First-principles data

- KZn(SO₄)Cl (#4): r²SCAN magnetic moment 0.00 μB/formula unit
- MnCu₃N (#221): MS1 (remark: another spin order may be lower) magnetic moment 4.46 μB/formula unit
- SnMo₂O₇ (#14): r2SCAN+rVV10 magnetic moment 0.18 μB/formula unit
- CrIr5 (Cmmm): DFT-LDA magnetic moment 0.75 μB/formula unit
- Sc₄PtCo₂Ga (#166): vdW-DF-cx (remark: another spin order may be lower) magnetic moment 1.12 μB/formula unit
- Y₅Zn₂Bi (#140): r2SCAN+rVV10 magnetic moment 0.00 μB/formula unit
- K₃SbTe₄ (#217): r²SCAN magnetic moment 0.00 μB/formula unit
- Na3Eu3Bi2Sb (P-62m): r2SCAN+rVV10 magnetic moment 0.00 μB/formula unit
- ScPt₂Ni (#65): GGA-PBEsol magnetic moment 0.48 μB/formula unit
- Mg₄ZnO₅ (#166): r2SCANh magnetic moment 0.00 μB/formula unit
- SrZrF₆ (#67): r²SCAN magnetic moment 0.00 μB/formula unit
- Ca₂MgN (#166): DFT-LDA magnetic moment 0.00 μB/formula unit